DFT results

Formula & Space group & Functional & Result \\
\hline
Li$_6$NpO$_6$ & R$\bar{3}$m & r2SCAN meta-GGA & volume of the unit cell (hexagonal axes, Z = 3) 440.3 Å³; volume per atom 11.29 Å³ \\
antifluorite lithium selenide & - & WC & conventional cell volume 215.8 Å³; number of formula units Z 4 \\
InSn & Fddd & DFT (PBEsol) & unit cell volume 417.6 Å³; number of atoms in the cell 16 \\
NbTiZn & C2/m & r2SCAN meta-GGA & conventional cell volume (12 atoms) 196.8 Å³; volume per atom 16.40 Å³ \\
CuScSi & P$\bar{6}$2m & r2SCAN meta-GGA & volume of the conventional unit cell 138.8 Å³; number of formula units Z 3 \\
AsAu$_2$Li$_2$Sb$_3$Sn$_2$ & Fmm2 & SevenNet-l3i5 (machine-learned potential) & conventional cell volume (40 atoms) 1072 Å³ \\
Al$_3$CrGe$_2$Y$_3$ & P$\bar{6}$2m & DFT (PBE) & conventional cell volume 180.2 Å³; number of formula units Z 1; volume per atom 20.02 Å³ \\
D023 hafnium trialuminide & - & DFT (PBEsol) & volume of the conventional unit cell (Z = 4) 268.4 Å³ \\
AlY$_2$Zn & Fm$\bar{3}$m & r2SCAN+D3(BJ)-ATM+SOC & volume of the conventional unit cell 365.7 Å³; number of formula units Z 4 \\
LiUTiSe4 & Imma & r2SCAN meta-GGA & unit cell volume (Z = 4) 705.9 Å³; volume per atom 25.21 Å³ \\
Fe$_2$InNb & P4/mmm & r2SCAN meta-GGA & cell volume 61.44 Å³; number of formula units Z 1 \\
P$_2$SSeTh$_2$ & P2$_1$/m & r2SCAN meta-GGA & unit cell volume 271.3 Å³; number of formula units Z 2 \\
Br$_2$Cl$_4$Ti$_3$ & P1 & r2SCAN+D3(BJ) & cell volume (9 atoms) 182.5 Å³; volume per atom 20.28 Å³ \\
AlHKSb & R3m & r2SCAN meta-GGA & unit-cell volume (hexagonal axes, Z = 3) 313.6 Å³; volume per atom 26.13 Å³ \\
Mg2CdZnO4 & R3m & PET-OMat-S (machine-learned potential) & unit-cell volume (hexagonal axes) 258.3 Å³; number of atoms in the cell 24 \\
W2MoSi6 & C222 & revPBE & unit cell volume (18 atoms) 247.5 Å³ \\